Calculations on a (10-10)-oriented surface of ε-In2S3 (d_slab = 5.7 Å) with r2SCAN+D4 yield a surface IP of 6.77 eV. Calculations on SrPd(IO3)4 (P1) with DFT (r2SCAN) yield a 4d orbital population per Pd atom (occupied states) of 8.5, a centroid of the occupied Pd 4d PDOS (E_VBM = 0) of -1.24 eV, a 5p orbital population per I atom (occupied states) of 2.2, a centroid of the occupied I 5p PDOS (E_VBM = 0) of -5.73 eV, a 2p orbital population per O atom (occupied states) of 4.9 and a centroid of the occupied O 2p PDOS (E_VBM = 0) of -3.11 eV. With DFT (r2SCAN), we obtain for a (01-18)-oriented surface of MgHgS2 (R3m) (terminated by MgHgS2 over MgHgS2, from the bulk band edges) a surface electron affinity of 4.94 eV. Calculations on KInGa2Br8 (P-3) with r2SCAN with spin–orbit coupling yield a hole-band spin splitting of 0.00 meV, a coefficient α of the SOC-induced valence-band spin splitting of 0.00 eV Å, a spin splitting ΔCB of 0.00 meV and a conduction-band spin-splitting coefficient α of 0.00 eV Å. Calculations on Na2SnTeO6 (P21/c) with DD-RSH-CAM yield a theoretical DD-RSH-CAM band gap of 4.52 eV. With r2SCAN+U ΔSCF, scaled to measurement, we obtain for CaAl2S4 (Fddd) an estimated lowest 4f→5d absorption energy of Ce³⁺ of 3.00 eV. Calculations on Mg3Pt3Ga2 (Immm) with DFT-PBEsol yield a theoretical band gap of 0.00 eV. Calculations on C4H10N4Te2 (P-1) (at 4 GPa) with HSE06+D3 yield an a-axis length of 5.926 Å, a cell parameter along the b axis of 7.137 Å, a length of lattice vector c of 9.823 Å, a mass density of 3.131 g/cm^3, a mean nearest-neighbor separation of 1.173 Å and a mean radius of the first coordination shell around the tellurium site of 2.069 Å. With DFT (r2SCAN), we obtain for Sr2Cu2HfSe5 (C2/m) a formation energy of -1.46 eV per atom. With r2SCAN with HSE06 band edges, we obtain for copper replacing beryllium in BeCN2 (I-4m2) a free-to-bound emission linewidth at room temperature (electron capture in charge state 0) of 0.51 eV. With hybrid DFT (HSE06), we obtain for a (71-1)-oriented surface of Ga4SnO8 (C2/m) (terminated by Ga4SnO8 over Ga4SnO8, from the bulk band edges) a surface electron affinity of 4.90 eV. With r2SCAN+U, we obtain for Ba2CuZnCr2F14 (C2/c) a hole effective mass along [010] of 31 m_e. With DFT (r2SCAN), we obtain for YRhGe3 (I4mm) a 4p orbital population per Ge atom (occupied states) of 2.7 and a mean energy of the filled germanium 4p states measured from the Fermi level of -3.93 eV. Calculations on A15 V3Sn (Pm-3n) (biaxially strained by -1.5% in the (111) plane) with rev-vdW-DF2 yield a theoretical band gap of 0.00 eV. Experimentally, unstrained V3Sn (A15, Pm-3n) has a band gap of 0 eV (a metal, no gap). Calculations on an interstitial hydrogen atom in Y(SeO3)F (P21/m) (in the growth regime where the defect forms most readily) with r2SCAN with HSE06 band edges yield a defect formation energy with EF halfway between the VBM and CBM of 1.41 eV. With DFT (r2SCAN), we obtain for KBrCl2 (P63/mmc) (lattice parameters set to RbBrCl2 values) a lowest optical-branch frequency at the BZ center (negative for an imaginary mode) of 11.26 cm^-1, a mean high-frequency relative permittivity of 2.329, a directionally averaged long-wavelength refractive index of 1.526 and a double refraction (ne − no) of 0.497.